| Crystal | Space group | Case | Method | Remark | Electron ⟨v⟩ over the first 50 nm travelled at F = 100 kV/cm [10⁷ cm/s] | Longitudinal electron mobility (∥ E, Monte Carlo) [cm²/Vs] |
|---|---|---|---|---|---|---|
| AlCuSeS | I2_12_12_1 | bands: hse06, direction: fastest, kelvin: 300, field: 100, length: 50, height: 0.93 | ensemble Monte Carlo (on r2SCAN's valleys corrected by HSE06, with an input set by hand) | with an input chosen by hand | 2.06 | 740 |